Calculated properties

FeGaLa$_{2}$O$_{6}$ (space group P4/mmm) by DFT-r2SCAN (remark: doubtful; another spin order may be lower) -> net moment per formula unit 4.57 μB
Co$_{2}$FeTi (space group Fm$\bar{3}$m) by DFT-r2SCAN -> net moment per formula unit 5.7 μB